DFT results

According to r2SCAN with HSE06's opening, an a-SiO₂/largely crystalline HfO₂ stack with a dipole layer of 75% Sr/25% Nb oxide (remark: a learned potential made the glass) has a theoretical band gap Eg of the slab of 4.478 eV.